{"compound": "C7H7MgNO6", "space_group": "C2/c, monoclinic", "method": "r2SCAN+rVV10 and r2SCAN", "strongest infrared line [cm-1]": 3347, "strongest infrared line's intensity [km/mol]": 3879, "total infrared intensity [km/mol]": 13695, "highest polar longitudinal frequency [cm-1]": 3435}
{"compound": "amorphous tungsten-tantalum-yttrium alloy (58 at.% W, 37 at.% Ta and 5 at.% Y)", "method": "DFT (r2SCAN)", "remark": "a learned potential made the glass; some cells are partly ordered; this method failed its lab check", "total thermal conductivity (100 K) [W/(m K)]": 2.10, "total thermal conductivity (150 K) [W/(m K)]": 2.99, "total thermal conductivity (200 K) [W/(m K)]": 3.84, "total thermal conductivity (250 K) [W/(m K)]": 4.69, "total thermal conductivity (400 K) [W/(m K)]": 7.21, "total thermal conductivity (500 K) [W/(m K)]": 8.91}
{"compound": "C6H3ONCl4", "space_group": "P-1", "method": "hybrid DFT (HSE06)", "theoretical band gap [eV]": 3.15}
{"compound": "Th2Al", "space_group": "I4/mcm, tetragonal", "method": "DFT (r2SCAN)", "energy given off on taking up solid Al [eV per Al atom]": 0.74, "mass that the first step takes up as Al [%]": 16.5}